crystal; symmetry; theory; result
Mo3Pt5; Cmmm; PET-OMAD-S (machine-learned potential); "unit cell volume (16 atoms) 238.7 Å³; volume per atom 14.92 Å³"
NaBaVO4 (sodium barium orthovanadate); P1, No. 1; r²SCAN+U; unit cell volume (56 atoms) 869.1 Å³
AlInSiS; Cc, No. 9; PET-MAD-S 1.6 (machine-learned potential); unit cell volume (Z = 4) 386.6 Å³
Na2Al2Po3Te; Fmm2, No. 42; revPBE0; unit cell volume (Z = 4) 1012 Å³